First-principles data

## B2 MgAg, +1.5% (001) biaxial strain
PBEsol results
remark: doubtful: the k-mesh, or the interpolation on it, may be too coarse
mean in-plane stress, positive in tension: 1.027 GPa